Computed values

Within GGA-PBEsol, Fe9Co5Ni2 (space group P4/mmm) (remark: another spin order may be lower) is found to have a M_tot per f.u. of 34.35 μ_B.

hexagonal YMgRh4 (space group P63mc, no. 186) was studied in GGA-PBEsol, where its M_tot per f.u. equals 0.00 μ_B.